Formula & Space group & Functional & Result \\
\hline
rhombohedral YSbSe$_3$ & R-3 & r2SCAN+rVV10 & unit cell volume (hexagonal axes) 864.3 Å³; number of atoms in the cell 30 \\
Zr3PdAl3Ge2 & P-62m & PET-OMat-S (machine-learned potential) & volume of the conventional unit cell (9 atoms) 159.5 Å³ \\
W12P7 & P-6 & PBE & cell volume V 277.8 Å³; number of formula units Z 1 \\
trigonal Hf$_3$Ta$_3$Al$_2$C$_4$ & P3m1 & r²SCAN & volume of the conventional unit cell (Z = 1) 170.3 Å³ \\
cubic HfCu$_4$Al & F-43m & LDA & unit cell volume 312.2 Å³; number of formula units Z 4; volume per atom 13.01 Å³ \\
TiPd5 & Cmmm & LDA & unit-cell volume (12 atoms) 169.9 Å³; volume per atom 14.16 Å³ \\
ZnGe4S5 & I4/mmm & PBEsol & volume of the unit cell 370.3 Å³; number of atoms in the cell 20 \\
tetragonal Ti$_3$MoWAl & I4/mmm & r2SCAN+SOC & cell volume V (24 atoms) 384.9 Å³ \\
stishovite (SiO2) & P42/mnm & PBEsol & conventional cell volume (6 atoms) 47.20 Å³ \\
tetragonal InB$_4$N$_5$ & I-4 & MS-PBEl & unit cell volume (Z = 2) 148.5 Å³ \\
hexagonal Mg$_5$Al$_3$ & P6$_3$/mcm & r²SCAN & unit cell volume 329.6 Å³; number of formula units Z 2 \\
trigonal Pt$_2$Ni$_3$In$_4$ & P3m1 & PBEsol & unit cell volume 155.2 Å³; number of atoms in the cell 9; volume per atom 17.25 Å³ \\
Cs2AgBiBr6 & Fm-3m & LDA & unit cell volume (40 atoms) 1344 Å³; volume per atom 33.60 Å³ \\
rhombohedral CuNCO & R-3 & r2SCAN+D3(BJ) & cell volume (hexagonal axes) 887.2 Å³; number of atoms in the cell 72; volume per atom 12.32 Å³ \\
In3Al3Sb5P & Cm & LDA & conventional cell volume (24 atoms) 708.2 Å³ \\
La3GaC & C2/m & r²SCAN & unit cell volume (Z = 4) 544.8 Å³; volume per atom 27.24 Å³ \\
TaW3B4 & Imm2 & r²SCAN & conventional cell volume 168.6 Å³; number of atoms in the cell 16 \\
hexagonal Pb(SeH)I & P6$_3$mc & r2SCAN+rVV10 & volume of the conventional unit cell (8 atoms) 246.5 Å³; volume per atom 30.81 Å³ \\
tetragonal CsIn$_3$ & I-4m2 & PET-MAD-S 1.6 (machine-learned potential) & cell volume V (24 atoms) 846.9 Å³ \\
tetragonal FeOF & P4$_2$/m & r2SCAN+U & volume of the unit cell 131.0 Å³; number of atoms in the cell 12; volume per atom 10.92 Å³ \\
tetragonal Ga$_3$N$_2$As & I-4m2 & LDA & unit-cell volume (Z = 2) 172.2 Å³; volume per atom 14.35 Å³ \\
hexagonal Na$_2$Zn$_2$PAs & P-6m2 & r²SCAN & cell volume V 123.9 Å³; number of atoms in the cell 6 \\
tetragonal Hf$_3$SnO$_8$ & P-4m2 & PBE & unit cell volume 137.9 Å³; number of formula units Z 1 \\
insoluble anhydrite (CaSO$_4$) & - & PET-MAD-S 1.6 (machine-learned potential) & conventional cell volume (24 atoms) 304.6 Å³ \\